DFT results

| crystal | space group | functional | remark | formation energy [eV/atom] | observed |
|---|---|---|---|---|---|
| As1 Ca1 Li1 | I4/mmm | PBEsol+D3(BJ) | doubtful: it includes the strain energy of another functional's geometry | -0.94 | - |
| Nb3VO8 | Cm | r2SCAN | - | -2.76 | - |
| N2 Sr3 | R-3 | r2SCAN | - | -0.63 | N2 Sr3 (phase not stated): formation enthalpy = -93.4 kcal/mol (298 K) |
| Rb2CoF5 | Pmmm | r²SCAN+U | - | -2.67 | - |
| Bi2 Sr3 | R-3c | r²SCAN+rVV10 | - | -1.02 | - |
| MgSnO3 | C2/m | SCAN+rVV10 | doubtful: it includes the strain energy of another functional's geometry | -2.33 | - |
| Ac3 Br1 O4 | Cmcm | r2SCAN | - | -3.48 | - |
| B8AsP | R3m | r²SCAN+rVV10 | - | -0.24 | - |